Computed values

Li2AgB in P-3m1
functional: PBEsol with the coupling to phonons
Sommerfeld coefficient: 2.94 mJ/(mol K²)

Cs2Mo2O7 in P21/c
functional: r2SCAN meta-GGA
mean atomic volume: 19.3 Å^3/atom

He2MoS2 in P3m1
functional: r2SCAN+rVV10
E_f: -0.56 eV atom⁻¹

RbSb2(PO4)(SO4)2 in P-1
functional: the Bethe-Salpeter equation (on r2SCAN's bands)
total oscillator strength of the lowest bright exciton: 2.26 per nm³
singlet–triplet energy gap ΔEST: 743.7 meV
f_osc (first bright exciton, optimal polarization): 6.8 per nm³
lowest singlet exciton binding energy from the Bethe–Salpeter equation: 1.044 eV
energy of the first bright exciton relative to the lowest singlet exciton: 15 meV
energy of the first non-dark singlet exciton relative to the lowest singlet: 15 meV

Ir3Cu in P-6m2
functional: PET-OMAD-S (machine-learned potential)
E_f: 0.08 eV atom⁻¹

Ga3Al2Ge3Te4 in Pmn21
functional: r2SCAN+rVV10
density ρ: 4.95 g/cm³
cohesive energy per atom: 3.50 eV atom⁻¹
DOS at EF: 0.195 per eV per atom

NpPdSb in P63mc
functional: GGA-PBE
density ρ: 11.07 g/cm³
cohesive energy per atom: 4.35 eV atom⁻¹
DOS at EF: 0.27 per eV per atom

GeSi2N4 in Pm, (001) in-plane biaxial strain of +1%
functional: GGA-PBE
remark: doubtful
strain energy: 2.761 meV per atom

AgSn3 in P-6m2
functional: optB88-vdW
remark: without LO-TO splitting
highest optical phonon frequency at Γ: 119 1/cm

LuGaF6 in R-3
functional: r2SCAN meta-GGA
density ρ: 5.14 g/cm³
formation energy ΔEcp relative to the most competing phases: 27 meV per atom
cohesive energy per atom: 5.18 eV atom⁻¹

rock-salt CaSe in Fm-3m, -2% biaxial strain in the (001) plane
functional: PBE0
theoretical bandgap energy: 3.53 eV
lab value: unstrained CaSe (NaCl type, Fm-3m): band gap 3.85 eV (single crystal, 2 K, indirect, X conduction band to Gamma valence band)

BeCr2F7 in C2/c
functional: r2SCAN+U
site magnetic moment (max.): 3.04 μ_B
magnetisation μ0M: 0.48 T
energy gain of the FM state over the most stable alternative spin configuration: 1 meV per magnetic atom